Simulation summary

formula & space group & functional & result \\
\hline
HfZr$_2$TiS$_8$ & P$\bar{4}$m2, no. 115 & PBE & cell volume V 242.0 Å³; number of atoms in the cell 12; volume per atom 20.16 Å³ \\
CdHg$_6$Se$_7$ & R3m, no. 160 & HSE06 & cell volume V (hexagonal axes, 42 atoms) 1235 Å³ \\
MnGa2O4 & Fd-3m & PBEsol & cell volume V 600.1 Å³; number of atoms in the cell 56 \\
Zr$_2$Ru$_2$Ir$_3$Rh & Fmmm, no. 69 & MACE-MPA-0 (machine-learned potential) & cell volume V (32 atoms) 504.9 Å³ \\
Ga4Sb3Bi & Cc & PBEsol & cell volume V (32 atoms) 936.7 Å³; volume per atom 29.27 Å³ \\
Mg$_3$CdS$_4$ & Pm$\bar{3}$m, no. 221 & HSEsol & cell volume V (8 atoms) 143.8 Å³ \\
Ti$_4$Rh$_2$Pt$_2$CuAg$_3$Al$_4$ & I$\bar{4}$2m, no. 121 & r2SCAN & cell volume V (32 atoms) 482.3 Å³ \\
Y$_6$ScGaN$_8$ & R$\bar{3}$m, no. 166 & r2SCAN & cell volume V (hexagonal axes) 652.3 Å³; number of atoms in the cell 48 \\
PbZnF$_4$ & Cmmm, no. 65 & LDA & cell volume V (12 atoms) 178.7 Å³ \\
RbFe$_2$Cl$_2$F$_5$ & I4/mmm, no. 139 & r2SCAN & cell volume V 356.6 Å³; number of atoms in the cell 20 \\
CaNi$_2$ & P6/mmm, no. 191 & r2SCAN & cell volume V (3 atoms) 53.16 Å³ \\
Mg$_3$HgO$_4$ & P4/nmm, no. 129 & SOGGA & cell volume V 175.9 Å³; number of formula units Z 2 \\